Computed values

Y₂SiTe in R-3m / r²SCAN / unit-cell volume (hexagonal axes, 12 atoms) 331.1 Å³
Ag4AuSb in Pm / r²SCAN / unit-cell volume (6 atoms) 113.9 Å³
InGeS in R-3m / r2SCAN+rVV10 / unit-cell volume (hexagonal axes, 18 atoms) 455.0 Å³
RaMn(CO3)F2 in P63/m / r²SCAN / unit-cell volume (Z = 2) 216.6 Å³ / volume per atom 13.54 Å³
CuIn₂Ga₂Sb₂PTe₂ in I-4m2 / r2SCAN+rVV10 / unit-cell volume 566.6 Å³ / number of formula units Z 2 / volume per atom 28.33 Å³
Ta₃BC₃ in Imm2 / BEEF-vdW / unit-cell volume (14 atoms) 149.0 Å³
La₂Pd₄Al₃Si in P-4m2 / SevenNet-0 (machine-learned potential) / unit-cell volume 196.9 Å³ / number of formula units Z 1 / volume per atom 19.69 Å³
CsScTe₃ in Cc / r2SCAN+rVV10 / unit-cell volume 837.0 Å³ / number of formula units Z 4 / volume per atom 41.85 Å³
NbAlF₃ in Pm-3m / r²SCAN / unit-cell volume (5 atoms) 77.39 Å³ / volume per atom 15.48 Å³
chalcopyrite MgSnAs₂ / HSE06+D3 / unit-cell volume (16 atoms) 423.2 Å³ / volume per atom 26.45 Å³
BaZnSe₂ in P4₂/m / MACE-MPA-0 (machine-learned potential) / unit-cell volume 295.1 Å³ / number of formula units Z 2 / volume per atom 36.89 Å³
La₃Pd₃Zn₈ in Immm / r²SCAN / unit-cell volume (Z = 2) 534.2 Å³